formula & symmetry & system & theory & distance from H to its farthest first-shell neighbor [Å] \\
\hline
C12H12N2Te2 & P-1 & +2.4% uniaxial strain along [001] & r2SCAN+D3(BJ) & 1.094 \\